Simulation summary

We ran PET-OMat-S (machine-learned potential) on MgAuTa2 in P4/mmm and found that its cell volume V (4 atoms) is 73.09 Å³.